Computed values

r2SCAN+rVV10 run on K2CuBr2Cl2 (Fmmm) finished: magnetic moment = 0.0 μB per atom